Calculated properties

Crystal & Symmetry & Functional & Result \\
\hline
In6Te7 & P21/m & PET-OMAD-S (machine-learned potential) & unit cell volume 779.0 Å³; number of atoms in the cell 26 \\
rubidium silver hafnium telluride Rb$_2$Ag$_2$HfTe$_4$ & C222 & r2SCAN meta-GGA & cell volume V 638.4 Å³; number of formula units Z 2; volume per atom 35.47 Å³ \\
Hf-Ni-Ga compound Hf$_2$Ni$_3$Ga$_5$ & Cmc2$_1$ & r2SCAN meta-GGA & cell volume 588.4 Å³; number of formula units Z 4 \\
Rb2AgEuF6 & P-1 & r2SCAN meta-GGA & unit cell volume (10 atoms) 188.5 Å³ \\
Cu2ZnSnSe4 & I-42m & SevenNet-0 (machine-learned potential) & conventional cell volume 382.5 Å³; number of atoms in the cell 16 \\
Nb-Au compound NbAu & Cmme & DFT (PBEsol) & unit cell volume (8 atoms) 137.3 Å³ \\
Al$_2$Ga$_2$SbAs$_3$ & R3m & r2SCAN meta-GGA & cell volume (hexagonal axes, 24 atoms) 586.1 Å³ \\
silver & Fm-3m & GFN1-xTB (tight binding) & cell volume (4 atoms) 75.62 Å³; volume per atom 18.91 Å³ \\
Ti$_2$Mo$_2$CN$_3$ & Imm2 & DFT (PBEsol) & unit cell volume (Z = 2) 155.2 Å³; volume per atom 9.700 Å³ \\
Bi3W2SbO12 & P1 & r2SCAN meta-GGA & unit cell volume (18 atoms) 250.0 Å³ \\
Zn$_4$S$_3$Se & Amm2 & r²SCAN+rVV10 & conventional cell volume 304.8 Å³; number of atoms in the cell 16 \\
SnSi$_4$CGe$_4$ & I-4m2 & r2SCAN meta-GGA & cell volume V (20 atoms) 399.2 Å³; volume per atom 19.96 Å³ \\
W-Mo-Pt compound WMoPt$_2$ & Cmmm & DFT (PBEsol) & cell volume 120.0 Å³; number of formula units Z 2 \\
La-Lu-Cu-Ag compound La$_2$Lu$_4$CuAg & I4mm & HSE06 hybrid DFT & cell volume 457.9 Å³; number of formula units Z 2 \\
Sc$_3$BTl & Pm-3m & DFT (PBE) & unit cell volume 103.3 Å³; number of atoms in the cell 5; volume per atom 20.65 Å³ \\
ε-indium monoselenide & - & r²SCAN+D3(BJ) & unit cell volume (Z = 4) 236.6 Å³ \\